Computed values

crystal & space group & method & result \\
\hline
Sr2PdZnO4 & P4/mmm & SevenNet-0 (machine-learned potential) & volume of the conventional unit cell (8 atoms) 142.9 Å³ \\
orthorhombic C6H3I3 & P2_12_12_1 & HSE06+D3 & volume of the conventional unit cell 956.5 Å³; number of formula units Z 4; volume per atom 19.93 Å³ \\
orthorhombic RuCo2IrSi4 & Pmmm & PET-OMat-S (machine-learned potential) & volume of the conventional unit cell 96.59 Å³; number of formula units Z 1 \\
antifluorite K2O & - & r2SCAN+rVV10 & volume of the conventional unit cell 252.7 Å³; number of atoms in the cell 12; volume per atom 21.06 Å³ \\
ferruccite (NaBF4) & - & BEEF-vdW & volume of the conventional unit cell 305.8 Å³; number of atoms in the cell 24 \\
orthorhombic VWO4 & Pmn2_1 & r2SCAN meta-GGA & volume of the conventional unit cell (Z = 2) 127.5 Å³; volume per atom 10.62 Å³ \\
tetragonal In4CdRb2As & P4mm & DFT (PBEsol) & volume of the conventional unit cell 481.9 Å³; number of atoms in the cell 16 \\
Fe6CoNi3 & P4mm & DFT (PBEsol) & volume of the conventional unit cell 108.4 Å³; number of atoms in the cell 10 \\